Computed values

According to r²SCAN, Ag7Au2In2Sn (Imm2) has a Vzz(In) of 9.83 ×10²¹ V/m², an asymmetry parameter of the electric field gradient at In of 0.69, a modulus of the indium nuclear quadrupole coupling e²Qq/h of 184 MHz, a highest NQR transition frequency for In of 29.4 MHz, a Vzz(Sn) of -3.29 ×10²¹ V/m² and an asymmetry parameter of the electric field gradient at Sn of 0.58. According to r²SCAN, Sr2Pd3GaGe4 (P-4m2) has a Vzz(Sr) of 2.67 ×10²¹ V/m², an asymmetry parameter of the electric field gradient at Sr of 0.68, a modulus of the strontium nuclear quadrupole coupling e²Qq/h of 19.7 MHz, a highest NQR transition frequency for Sr of 3.15 MHz, a Vzz(Ga) of -4.09 ×10²¹ V/m² and an asymmetry parameter of the electric field gradient at Ga of 0.00. At the r²SCAN level, orthorhombic Ca₂NiCu₂ intermetallic (Immm) shows a Vzz(Ca) of -2.17 ×10²¹ V/m², an asymmetry parameter of the electric field gradient at Ca of 0.39, a modulus of the calcium nuclear quadrupole coupling e²Qq/h of 2.14 MHz, a highest NQR transition frequency for Ca of 0.452 MHz, a Vzz(Ni) of -2.29 ×10²¹ V/m² and an asymmetry parameter of the electric field gradient at Ni of 0.16. According to r²SCAN, SrYAl6 (Pmm2) has a Vzz(Sr) of 1.14 ×10²¹ V/m², an asymmetry parameter of the electric field gradient at Sr of 0.84, a modulus of the strontium nuclear quadrupole coupling e²Qq/h of 8.40 MHz, a highest NQR transition frequency for Sr of 1.32 MHz, a Vzz(Y) of 1.30 ×10²¹ V/m² and an asymmetry parameter of the electric field gradient at Y of 0.57.